{"compound": "Cs2InBTe5", "space_group": "P1", "method": "r2SCAN+rVV10", "unit cell volume (Z = 2) [Å³]": 699.7, "volume per atom [Å³]": 38.87}
{"compound": "RbCe2Se3", "space_group": "P63/mmc", "method": "r2SCAN+rVV10", "unit cell volume [Å³]": 369.2, "number of formula units Z": 2, "volume per atom [Å³]": 30.77}
{"compound": "AgNbO3 (silver metaniobate)", "space_group": "R3c", "method": "DFT (PBE)", "volume of the conventional unit cell (hexagonal axes, Z = 6) [Å³]": 378.1}
{"compound": "SnB12Cl12", "space_group": "R3", "method": "r2SCAN meta-GGA", "volume of the unit cell (hexagonal axes) [Å³]": 1637, "number of atoms in the cell": 75}